Crystal	Symmetry	Functional	Remark	Result
hexagonal CaLaGe	P-62m	r2SCAN	-	cell volume V 261.9 Å³; number of atoms in the cell 9
AgCu2In	F-43m	PET-OMat-S (machine-learned potential)	-	cell volume V (16 atoms) 254.9 Å³
orthorhombic Sr10Ni5O19	Immm	r2SCAN	-	cell volume V 886.0 Å³; number of atoms in the cell 68; volume per atom 13.03 Å³
trigonal CdZn2Se3	P31m	r2SCAN	-	cell volume V 296.0 Å³; number of atoms in the cell 12
Ga2SeS	C2/m	r2SCAN+D3(BJ)	-	cell volume V 371.2 Å³; number of formula units Z 4; volume per atom 23.20 Å³
AlSi38BC38N2	Pm	r2SCAN	-	cell volume V (Z = 1) 816.8 Å³
orthorhombic CrIrO4	Cmmm	r2SCAN	-	cell volume V 121.6 Å³; number of formula units Z 2
Ta4VGe3	I4/mcm	r2SCAN	-	cell volume V (32 atoms) 507.2 Å³; volume per atom 15.85 Å³
monoclinic Ga6AlAs6Sb	Cm	PET-OMat-S (machine-learned potential)	-	cell volume V 690.6 Å³; number of formula units Z 2
tetragonal NaLiB2O4	I-4	r2SCAN+rVV10	-	cell volume V 125.1 Å³; number of atoms in the cell 16
monoclinic Cd3In3Bi3SeS2	Cm	BEEF-vdW	-	cell volume V (24 atoms) 835.1 Å³
hexagonal AuIn	P6_3/mmc	PBEsol	-	cell volume V (Z = 2) 87.57 Å³
KCu4As2	R-3m	r2SCAN	-	cell volume V (hexagonal axes) 373.4 Å³; number of formula units Z 3
hexagonal Cs2RbNi3F9	P6_3/mmc	PBE+U	-	cell volume V 465.3 Å³; number of formula units Z 2
hexagonal TaNb2O3	P-62m	r2SCAN	-	cell volume V (6 atoms) 70.56 Å³
verbeekite (palladium diselenide)	-	optB86b-vdW	-	cell volume V (12 atoms) 243.1 Å³; volume per atom 20.26 Å³
orthorhombic Ag2GeS2Te	Imm2	r2SCAN+D3(BJ)	-	cell volume V 297.5 Å³; number of formula units Z 2
tetragonal Nb2Se8Br	I422	r2SCAN+rVV10	-	cell volume V 1130 Å³; number of formula units Z 4
orthorhombic RuGa2	Fddd	TM	doubtful: the cell isn't fully relaxed	cell volume V (24 atoms) 333.6 Å³
SrGa2Sb2O7	R32	r2SCAN+rVV10	-	cell volume V (hexagonal axes, Z = 3) 600.5 Å³; volume per atom 16.68 Å³
cubic NbVMn2	Fm-3m	PBEsol	-	cell volume V (16 atoms) 202.5 Å³
cubic Cu3BiS4	P-43m	optPBE-vdW	-	cell volume V (Z = 1) 169.5 Å³
rhombohedral tin monocarbide	R-3m	PBE	-	cell volume V (hexagonal axes, 12 atoms) 204.8 Å³
tetragonal Pb2SnNbO6	P4/mmm	PBEsol	-	cell volume V (Z = 1) 135.8 Å³; volume per atom 13.58 Å³